Within r2SCAN+rVV10, C₄H₈N₁₂O₆ (P2₁/c) is found to have a DOS effective mass m_d* of the conduction band of 4.2 mₑ, an effective density of states for electrons at T = 300 K of 2.1e+20 cm^-3, an energy difference between the first and second conduction bands of 0.00 eV, a m_h* of 2.8 mₑ, a hole density-of-states effective mass of 2.8 mₑ and a 300 K effective density of valence-band states N_V of 1.2e+20 cm^-3.

orthorhombic lithium thiogallate was studied in r²SCAN, where its stiffness matrix element C44 equals 24.9 GPa, its stiffness matrix element C55 equals 19.3 GPa and its stiffness matrix element C66 equals 27.1 GPa.

P63/mmc V2AlC(0001) on P63/mmc Zr(0001) was studied in r2SCAN+rVV10, where its ideal work of separation equals 4.42 J/m2, its minimum atom–atom distance between film and substrate equals 2.58 Å and its Φ(V₂AlC) − Φ(Zr) equals 0.560 eV.

Within HSE06 + SOC, SnPtS₄ (P2/m) is found to have an intrinsic electrical conductivity divided by the relaxation time at 900 K of 0.00017 ×10¹⁸ per Ω m s.

Within r²SCAN, VGe2 (P6222) is found to have a mean atomic volume of 14 Å³/atom.

Within r²SCAN, Ge9N10 (P63/m) is found to have a net spin moment of 0.0 μ_B/atom.

Ru₂HoSi₂ (I4/mmm) was studied in r²SCAN, where its ρλ along the worst axis equals 16.0 ×10⁻¹⁶ Ω m².

Pd8In2Sn (Immm) was studied in r²SCAN, where its partial DOS of Pd 4d states at E_F per eV and Pd atom equals 0.22, its partial DOS of In 5s states at E_F per eV and In atom equals 0.080, its partial DOS of In 5p states at E_F per eV and In atom equals 0.33, its partial DOS of Sn 5s states at E_F per eV and Sn atom equals 0.083 and its partial DOS of Sn 5p states at E_F per eV and Sn atom equals 0.32.